{"formula": "Ca3Ga3TaSi2O14", "sg": "P321", "xc": "r2SCAN meta-GGA", "B0 [GPa]": 113}
{"formula": "half-Heusler NbFeSb", "xc": "HSEsol", "B0 [GPa]": 204}
{"formula": "Rb2Pd3S4", "sg": "#70", "xc": "r2SCAN+rVV10", "B0 [GPa]": 31}
{"formula": "BaGa2Si2O8", "sg": "#15", "xc": "r2SCAN meta-GGA", "B0 [GPa]": 83}
{"formula": "ZnHf2Zr3Ta2O16", "sg": "P21", "xc": "r2SCAN meta-GGA", "B0 [GPa]": 224}
{"formula": "KBrCl", "sg": "#12", "xc": "r2SCAN+rVV10", "B0 [GPa]": 15}
{"formula": "La2Cu(SeO3)4", "sg": "#14", "xc": "r2SCAN meta-GGA", "B0 [GPa]": 52}
{"formula": "GaAl14Ge", "sg": "#38", "xc": "r2SCAN meta-GGA", "B0 [GPa]": 86}
{"formula": "Cr2MnGeN", "sg": "Pmm2", "xc": "r2SCAN meta-GGA", "B0 [GPa]": 110}
{"formula": "LaY2RhPd2Sn3", "sg": "#38", "xc": "r2SCAN meta-GGA", "B0 [GPa]": 101}
{"formula": "ordered Mg0.75Zn0.25O", "sg": "#194", "xc": "r2SCAN+rVV10", "B0 [GPa]": 145}
{"formula": "Tb3Mn2Co7", "sg": "#166", "xc": "r2SCAN meta-GGA", "B0 [GPa]": 120}
{"formula": "Cs2Cu3SnF12", "sg": "#14", "xc": "r2SCAN meta-GGA", "B0 [GPa]": 33}
{"formula": "AgAu4Sn", "sg": "#5", "xc": "r2SCAN meta-GGA", "B0 [GPa]": 121}
{"formula": "Pd4Ag7Au", "sg": "#1", "xc": "r2SCAN+rVV10", "B0 [GPa]": 143}
{"formula": "Eu", "sg": "#194", "xc": "HSE12s", "B0 [GPa]": 11, "measured": "Eu (Im-3m): bulk modulus = 8.3 GPa"}
{"formula": "Ca2MnS3", "sg": "Pnma", "xc": "r2SCAN meta-GGA", "B0 [GPa]": 55}
{"formula": "Ni2SiO4", "sg": "Fd-3m", "xc": "HSE06 hybrid DFT", "B0 [GPa]": 223, "measured": "bulk modulus = 227 GPa (spinel, K' fixed at 4)"}
{"formula": "TiPt3Al", "sg": "#15", "xc": "r2SCAN meta-GGA", "B0 [GPa]": 219}
{"formula": "Zr3Rh2", "sg": "#123", "xc": "r2SCAN meta-GGA", "B0 [GPa]": 147}
{"formula": "BaPtGa", "sg": "#194", "xc": "SevenNet-l3i5 (machine-learned potential)", "B0 [GPa]": 51}
{"formula": "SbOCl", "sg": "P21/c", "xc": "r2SCAN+rVV10", "B0 [GPa]": 21}
{"formula": "Magnéli phase Ti6O11", "xc": "r2SCAN+U", "B0 [GPa]": 199}
{"formula": "Na3Sr3GaAs4", "sg": "P63mc", "xc": "r2SCAN meta-GGA", "B0 [GPa]": 36}